Calculated properties

compound, symmetry, measured, functional, result
TlAg₆Te₃, P6₃, -, PBE, theoretical density 8.07 g/cm³; ΔE vs. competing phases 17 meV per atom; cohesive energy per atom 2.54 eV atom⁻¹; N(EF) 0.18 per eV per atom
Sr3RhO6, R-3c, -, r2SCAN, theoretical density 5.05 g/cm³; ΔE vs. competing phases 7 meV per atom; cohesive energy per atom 4.96 eV atom⁻¹
α-cristobalite germanium dioxide, -, "a = 4.99, c = 7.06 Å (α-cristobalite type); GeO2 (α, tetragonal, P42/mnm): density 6.239 g/cm³ (293 K)", PBEsol, theoretical density 3.899 g/cm³; average nearest-neighbor distance ⟨dNN⟩ 1.753 Å; a-axis lattice constant 4.981 Å; mean bond length between the Ge site and its 4 nearest neighbours 1.754 Å
Cs₂RbGdCl₆, P2₁/c, -, r2SCAN+rVV10, theoretical density 3.35 g/cm³; ΔE vs. competing phases 16 meV per atom; cohesive energy per atom 3.97 eV atom⁻¹
YFeCo₂Ni₂, Cmmm, -, r2SCAN, theoretical density 7.59 g/cm³; cohesive energy per atom 4.74 eV atom⁻¹; N(EF) 0.907 per eV per atom
BiPdAuO₄, C2/c, -, PBE, theoretical density 10.14 g/cm³; ΔE vs. competing phases -25 meV per atom; cohesive energy per atom 3.76 eV atom⁻¹; N(EF) 0.10 per eV per atom
Sr₂ZnMoN₄, I4̄, -, PBE, theoretical density 5.07 g/cm³; ΔE vs. competing phases 68 meV per atom; cohesive energy per atom 4.59 eV atom⁻¹
MnSiB, Cmcm, -, PBE, theoretical density 5.40 g/cm³; ΔE vs. competing phases 167 meV per atom; cohesive energy per atom 5.12 eV atom⁻¹; N(EF) 0.30 per eV per atom
K₂RuS₂, Immm, -, r2SCAN+rVV10, theoretical density 3.33 g/cm³; cohesive energy per atom 3.76 eV atom⁻¹
SiH₂BrF, Cmc2₁, -, rev-vdW-DF2, theoretical density 2.26 g/cm³; ΔE vs. competing phases 25 meV per atom
TiCo₂Be, Fm3̄m, -, r2SCAN, theoretical density 6.82 g/cm³; ΔE vs. competing phases -44 meV per atom; cohesive energy per atom 4.83 eV atom⁻¹; N(EF) 0.08 per eV per atom
CuZnO2, Pmma, -, r2SCAN, theoretical density 6.88 g/cm³; ΔE vs. competing phases 91 meV per atom; cohesive energy per atom 3.87 eV atom⁻¹